Compound, Space group, System, Functional, Remark, Result
Tl3NbSe4, No. 217, "(111) surface plane, terminated by 3 Se over Tl3Nb and 3 Se and, on the other side, terminated by Se over Se", r2SCAN+rVV10, -, average surface energy 0.38 J/m2; occupied surface-state level above the bulk VBM 0.38 eV; azimuthally averaged mean surface stress (tensile > 0) 0.4 N/m
AcSI, No. 166, -, r2SCAN+rVV10, -, "root mean square atomic displacement (Ac, ∥ c, 298 K) 0.119 angstrom; root-mean-square displacement of actinium perpendicular to the c axis at 298 K 0.098 angstrom; root mean square atomic displacement (S, ∥ c, 298 K) 0.122 angstrom; root-mean-square displacement of sulfur perpendicular to the c axis at 298 K 0.102 angstrom; root mean square atomic displacement (I, ∥ c, 298 K) 0.123 angstrom; root-mean-square displacement of iodine perpendicular to the c axis at 298 K 0.135 angstrom"
WO2(TeO3), No. 9, -, HSE06, -, theoretical band gap E_g 3.60 eV
β1-Ni3Si, -, "+3.6% shear, axes [110] and [001]", PET-OMAD-S (machine-learned potential), -, strain energy per atom 5.538 meV per atom; τ_shear 4.676 GPa
Si9C, No. 160, -, PBEsol, -, V/N 18.1 Å^3/atom
La2ScAlO6, No. 14, "O vacancy (VO), 4e (0.19, 0.01, 0.26)", r2SCAN with HSE06 band edges, -, number of unpaired electrons (q = +2) 0.00; number of unpaired electrons (q = +1) 1; number of unpaired electrons (q = 0) 0.00; number of unpaired electrons (q = -1) 1
Y2MnS4, Cmc21, spins ferromagnetic, r2SCAN, -, total magnetic moment per atom 0.71 μB/atom
TiPd7Cu4, No. 164, -, r2SCAN, -, average Bader volume per Ti atom 9.0 Å3; average Bader volume per Pd atom 16.1 Å3; average Bader volume per Cu atom 11.3 Å3
Ba4GaNbO8, No. 14, -, r2SCAN, -, Nb 4d orbital occupancy per atom 2.6; barycentre of the filled part of the Nb 4d band referenced to the valence band edge E_v -3.09 eV; O 2p orbital occupancy per atom 5.2; barycentre of the filled part of the O 2p band referenced to the valence band edge E_v -1.39 eV
Zr3C2Bi, P63/mmc, -, r2SCAN, -, reflectance trough wavelength 480 nm; reflectance R(λ_dip) 40 %
Ba2AuBi3, Pmm2, -, r2SCAN+rVV10, -, CIELAB lightness L* 72; CIELAB a* 1; CIELAB yellow-blue coordinate b* 3; CIELAB chroma C* 3
Rb3CaMg2Br9, P-3m1, -, r2SCAN+rVV10, -, average Bader volume per Rb atom 30.5 Å3; average Bader volume per Ca atom 12.9 Å3; average Bader volume per Mg atom 5.8 Å3; average Bader volume per Br atom 39.6 Å3
CaLa2MgIr, No. 123, -, r2SCAN, -, EFG V_zz (Mg) -4.09 ×10²¹ V/m²; asymmetry parameter η of the Mg EFG tensor 0.00; Mg quadrupolar coupling constant C_Q (absolute value) 19.7 MHz; position of the highest-frequency peak in the magnesium NQR spectrum 5.90 MHz
Zn(BH4)2, No. 98, -, HSE06, -, theoretical band gap E_g 6.23 eV
amorphous Ta54Ge26Ti20 oxide, -, -, r2SCAN+rVV10, a learned potential made the glass; this method failed its lab check; its conductivities tend to be low, AF thermal conductivity at 600 K 0.836 W/mK
CaNi2(PO4)2, C2/c, -, r2SCAN+U, -, total magnetic moment per atom 0.00 μB/atom
DyNi2Ge2, No. 139, -, r2SCAN, -, density of states at the Fermi level 0.61 per eV per atom
FeAl3, No. 136, -, r2SCAN, -, EFG V_zz (Fe) 1.75 ×10²¹ V/m²; asymmetry parameter η of the Fe EFG tensor 0.93
Ga7AlAsSb7, R3m, -, r2SCAN, -, a-axis length 4.305 angstrom; c lattice constant 84.26 angstrom
BiAuCl6, No. 2, -, r2SCAN+rVV10, -, single-crystal elastic constant C45 -0.8 GPa; single-crystal elastic constant C46 -1.3 GPa; single-crystal elastic constant C56 -1.3 GPa
LaPS, Pnma, holes, r2SCAN + SOC, "The undoped crystal's own electrons and holes change the coefficient by 10 μV/K or more up to 10¹⁹ per cm³ at 600 K and up to 10²⁰ at 900 K, and the second set's often at heavier doping and lower temperature too. Those values, of which some even have their sign reversed, hang on the gap, and on giving electrons and holes the same relaxation time. r2SCAN usually makes a gap too narrow. HSE06 gives these bands a gap of 0.73 eV", Seebeck coefficient S at T = 900 K and doping concentration 1e+18 cm⁻³ -235 μV/K; Seebeck coefficient S at T = 900 K and doping concentration 1e+19 cm⁻³ -78 μV/K; Seebeck coefficient S at T = 900 K and doping concentration 1e+20 cm⁻³ 321 μV/K; Seebeck coefficient S at T = 900 K and doping concentration 1e+21 cm⁻³ 153 μV/K
Ni4GaAl3, P4/mmm, -, PET-OMat-S (machine-learned potential), without LO-TO splitting, ω_max(Γ) 347 cm⁻¹
Cd6Co, R-3, -, HSE06, doubtful, V/N 20.5 Å^3/atom
Li2O2, No. 12, conduction-band electrons, r2SCAN + SOC, -, Seebeck coefficient S at T = 600 K and doping concentration 1e+18 cm⁻³ -660 μV/K; Seebeck coefficient S at T = 600 K and doping concentration 1e+19 cm⁻³ -462 μV/K; Seebeck coefficient S at T = 600 K and doping concentration 1e+20 cm⁻³ -267 μV/K; Seebeck coefficient S at T = 600 K and doping concentration 1e+21 cm⁻³ -98 μV/K
LiCSO3F3, No. 14, -, r2SCAN+rVV10, -, "electron effective mass parallel to the layers 0.94 m_e; electron effective mass for density of states calculations 1.4 m_e; CB effective density of states at 300 K 4.1e+19 cm⁻³; energy distance from the lowest conduction band to the next 0.46 eV; hole mass 18 m_e; in-plane hole effective mass m*_h,∥ 12 m_e"
Na2S2O7, No. 2, conduction-band electrons, HSE06 + SOC, -, Seebeck coefficient S at T = 300 K and doping concentration 1e+18 cm⁻³ -417 μV/K; Seebeck coefficient S at T = 300 K and doping concentration 1e+19 cm⁻³ -225 μV/K; Seebeck coefficient S at T = 300 K and doping concentration 1e+20 cm⁻³ -75 μV/K
Ba2CaIn2As4, No. 12, conduction-band electrons, r2SCAN + SOC, "The undoped crystal's own electrons and holes change the coefficient by 10 μV/K or more up to 10¹⁸ per cm³ at 600 K and up to 10¹⁹ at 900 K, and the second set's often at heavier doping and lower temperature too. Those values hang on the gap, and on giving electrons and holes the same relaxation time. r2SCAN usually makes a gap too narrow. HSE06 gives these bands a gap of 0.76 eV", largest ratio of power factor to scattering time at 300 K with a thermopower of at least 100 μV/K in magnitude 4.3 ×10¹⁰ W/(m K² s)
Sn(100)/LaGaO3(100), -, -, r2SCAN+rVV10 with HSE06 band edges, -, electron barrier height 1.74 eV
W3Se2S4, No. 156, -, r2SCAN and r2SCAN+rVV10, signs depend on the cell's orientation, Pockels coefficient r33 0.65 pm/V; Pockels coefficient r51 -0.20 pm/V; Pockels coefficient r22 0.10 pm/V; Pockels coefficient r13 -0.07 pm/V
cubic PdCu3(100)/hexagonal AlN(11-20), -, -, r2SCAN+rVV10, this method failed a lab check: work of separation, ideal work of separation (W_sep) 2.08 J/m2
Sc3AuN, No. 221, -, r2SCAN, -, volume-normalised absorption cross-section of a small spherical particle in water over 400–700 nm 18 μm²/μm³; volume-normalised absorption cross-section of a small spherical particle in water over 700–1350 nm 7.8 μm²/μm³
Ba2In5P5, No. 62, -, HSE06, -, theoretical band gap E_g 0.86 eV